First-principles data

| compound | symmetry | functional | remark | net magnetic moment [μB per atom] |
|---|---|---|---|---|
| rhombohedral NiSn(BO3)2 | R-3, no. 148 | r2SCAN+U | - | 0.20 |
| cubic barium iron tantalate | Fm-3m, no. 225 | BLYP | not the ground state | 0.50 |